Q: What does r²SCAN+rVV10 give for CsVOCl4 (space group C2)?
A: The elastic modulus c44 is 13.0 GPa, the elastic modulus c55 is 9.0 GPa, the elastic modulus c66 is 8.4 GPa, the elastic modulus c15 is 5.9 GPa, the elastic modulus c25 is -1.7 GPa and the elastic modulus c35 is -3.3 GPa.

Task: estimate the r²SCAN+rVV10 result for monoclinic LiBH4·H2O (space group P21/c).
Answer: elastic modulus c46 -1.1 GPa

Q: What does r²SCAN give for tetragonal intermetallic Mg4HfAu5 (space group P4/mmm)?
A: The elastic modulus c11 is 121 GPa, the elastic modulus c12 is 85.4 GPa, the elastic modulus c13 is 88.9 GPa, the elastic modulus c33 is 125 GPa, the elastic modulus c44 is 60.4 GPa and the elastic modulus c66 is 55.0 GPa.

Task: estimate the r²SCAN result for LaCuGe (space group P-6m2).
Answer: elastic modulus c11 163 GPa, elastic modulus c12 64.1 GPa, elastic modulus c13 40.4 GPa, elastic modulus c33 138 GPa and elastic modulus c44 36.7 GPa

Q: What does r²SCAN+rVV10 give for monoclinic chromium niobium selenide CrNbSe4 (space group P2/m)?
A: The elastic modulus c44 is 8.9 GPa, the elastic modulus c55 is 5.7 GPa, the elastic modulus c66 is 43.0 GPa, the elastic modulus c15 is 0.6 GPa, the elastic modulus c25 is -0.4 GPa and the elastic modulus c35 is 0.1 GPa.

Q: What does r²SCAN give for InSbO4 (space group Cmmm)?
A: The elastic modulus c11 is 458 GPa, the elastic modulus c12 is 27.4 GPa, the elastic modulus c13 is 160 GPa, the elastic modulus c22 is 279 GPa, the elastic modulus c23 is 115 GPa and the elastic modulus c33 is 409 GPa.

Task: estimate the r²SCAN+U result for ramsdellite MnO2 (space group Pnma).
Answer: elastic modulus c44 74.9 GPa, elastic modulus c55 87.3 GPa and elastic modulus c66 148 GPa

Q: What does r²SCAN give for Zr2Ir2Zn (space group Immm)?
A: The elastic modulus c44 is 21.5 GPa, the elastic modulus c55 is 30.0 GPa and the elastic modulus c66 is 51.8 GPa.

Task: estimate the r²SCAN result for La4Y5Sc2 (space group C2/m).
Answer: elastic modulus c44 24.8 GPa, elastic modulus c55 13.5 GPa, elastic modulus c66 16.2 GPa, elastic modulus c15 -4.8 GPa, elastic modulus c25 -5.2 GPa and elastic modulus c35 12.8 GPa

Task: estimate the r²SCAN result for hexagonal scandium platinum arsenide Sc6PtAs2 (space group P-62m).
Answer: elastic modulus c11 154 GPa, elastic modulus c12 57.8 GPa, elastic modulus c13 68.9 GPa, elastic modulus c33 122 GPa and elastic modulus c44 60.8 GPa

Q: What does r²SCAN give for Zr2NiGa8 (space group P4/mmm)?
A: The elastic modulus c11 is 173 GPa, the elastic modulus c12 is 58.4 GPa, the elastic modulus c13 is 87.8 GPa, the elastic modulus c33 is 164 GPa, the elastic modulus c44 is 39.6 GPa and the elastic modulus c66 is 50.3 GPa.

Task: estimate the r²SCAN result for trigonal cadmium zinc oxide CdZnO2 (space group P3m1).
Answer: elastic modulus c11 148 GPa, elastic modulus c12 95.4 GPa, elastic modulus c13 101 GPa, elastic modulus c33 205 GPa, elastic modulus c44 18.4 GPa and elastic modulus c14 -1.8 GPa